First-principles data

Q: What does r2SCAN give for Au2Pd5O8 (Immm, No. 71)?
A: The total magnetic moment per atom is 0.0 μB per atom.

Task: estimate the r²SCAN+U result for VZnF6 (P-1, No. 2).
Answer: total magnetic moment per atom 0.1 μB per atom